zinc tin phosphide (Pna2_1, No. 33) by a learned potential, on slabs that it relaxed and DFT didn't => mean surface energy of the equilibrium shape, from slabs that a learned potential relaxed and DFT didn't 0.97 J/m², share of the equilibrium shape on its main form of face, from slabs that a learned potential relaxed and DFT didn't 23 %, flatness of the equilibrium shape, from slabs that a learned potential relaxed and DFT didn't 1.04, elongation of the equilibrium shape, from slabs that a learned potential relaxed and DFT didn't 1.17, sphericity of the equilibrium shape, from slabs that a learned potential relaxed and DFT didn't 0.95
HfZrCo2Al8Sb4 (I4/mmm, No. 139), face: (0 0 1) by a learned potential, on slabs that it relaxed and DFT didn't => mean surface energy of the equilibrium shape, from slabs that a learned potential relaxed and DFT didn't 0.84 J/m², share of the equilibrium shape on its main form of face, from slabs that a learned potential relaxed and DFT didn't 58 %, flatness of the equilibrium shape, from slabs that a learned potential relaxed and DFT didn't 1.44, elongation of the equilibrium shape, from slabs that a learned potential relaxed and DFT didn't 1, sphericity of the equilibrium shape, from slabs that a learned potential relaxed and DFT didn't 0.91, share of the equilibrium shape on {001}, from slabs that a learned potential relaxed and DFT didn't 20 %
Ta2Sb4O11 (P-1, No. 2) by a learned potential, on slabs that it relaxed and DFT didn't => mean surface energy of the equilibrium shape, from slabs that a learned potential relaxed and DFT didn't 0.583 J/m², share of the equilibrium shape on its main form of face, from slabs that a learned potential relaxed and DFT didn't 29 %, flatness of the equilibrium shape, from slabs that a learned potential relaxed and DFT didn't 1.02, elongation of the equilibrium shape, from slabs that a learned potential relaxed and DFT didn't 1.13, sphericity of the equilibrium shape, from slabs that a learned potential relaxed and DFT didn't 0.87